- MgSe (100) (Fm-3m)/La₂O₃ (110) (Ia-3): r²SCAN+rVV10 with HSE06 band edges valence-band offset (MgSe minus La₂O₃) 1.46 eV, conduction-band offset (MgSe minus La₂O₃) -0.917 eV
- CdGaGeInN₄ [#82], -2% [100] uniaxial strain: DFT (r2SCAN) conduction-band effective mass 0.11 m₀
- BiCu₅Pd₆ [#65]: DFT (r2SCAN) 450 nm reflectance 57 %, 550 nm reflectance 61 %, 633 nm reflectance 61 %, 650 nm reflectance 62 %
- B-tantala [#15], substitutional Mn on the Ta site: hybrid DFT (HSE06) ZPL (e⁻ capture at q = -1) 2.38 eV, lattice relaxation energy for electron capture by the -1 charge state 1.26 eV, average vibrational quantum for electron capture by a centre of charge -1 89 meV, lower limit on the Huang–Rhys factor for electron capture by a center of charge -1 14.1, classical activation energy for non-radiative electron capture by a centre of charge -1 0.25 eV, luminescence band maximum for radiative capture of an electron by the defect with charge -1 1.13 eV
- zinc blende silver(I) iodide: revPBE calculated Eg 1.50 eV [experiment: band gap = 2.8 eV (zincblende)]
- NiScSi₃ [#65]: the RPA on the bulk modulus (on r²SCAN's orbitals) bulk modulus K calculated within the RPA 129 GPa
- ZrNiCu [Cmcm], no spin: DFT (r2SCAN) calculated Eg 0.00 eV
- zinc blende ZnTe, substitutional Cu on the Zn site: r²SCAN+rVV10 with HSE06 band edges (1-/0) defect level above the top of the valence band 0.31 eV, (1-/0) defect level below the bottom of the conduction band 2.01 eV [experiment: ZnTe (F-43m): defect level above the valence band = 0.15 eV (for Cu, acceptor, Zn site); ZnTe (zincblende, F-43m): defect level above the valence band = 149 meV (for Cu, acceptor, Cu on Zn site)]
- FePd₂Rh₅ [#139]: DFT (r2SCAN) Fe 3d partial density of states at the Fermi level per eV per Fe atom 0.33, Rh 4d partial density of states at the Fermi level per eV per Rh atom 1.11, Pd 4d partial density of states at the Fermi level per eV per Pd atom 0.79
- GaLa₂Zn₃ [#69]: DFT (r2SCAN) ρλ along the worst axis 26.8 ×10⁻¹⁶ Ω m²
- C₁₄H₃₂Br₆P₂Se [#2]: r²SCAN+rVV10 energy above the convex hull 25 meV/atom, cohesive energy Ec 3.89 eV per atom, volumetric mass density 2.24 g/cc
- CsCuH₆Ni [#149]: r²SCAN + spin-orbit coupling r²SCAN energy gap with spin-orbit interaction 0.69 eV
- Bi2Zn2Mn3In4Te8 [P-3m1]: r²SCAN+rVV10 max. atomic moment 4.46 Bohr magnetons, net magnetization 0.00 T, unsigned degree of spin polarisation at EF 0.00 %, E(lowest non-FM order) − E(FM) -65 meV per magnetic atom
- MnO₇Sr₃Ti [#107], calculated at 600 K: r²SCAN+U lattice contribution to the thermal conductivity parallel to a 3.9 W/m·K, lattice thermal conductivity along [010] 3.9 W/m·K, c-axis phonon thermal conductivity kph 2.1 W/m·K
- BiNiO₆Ta [#102]: hybrid DFT (HSE06) highest Ni on-site moment magnitude within atom-centered spheres 1.73 Bohr magnetons
- BiCl₁₂Cs₄Sb [#141]: r²SCAN+rVV10 electron mass m* in the basal (ab) plane 6.7 m₀, electron mass parallel to the c-axis 22 m₀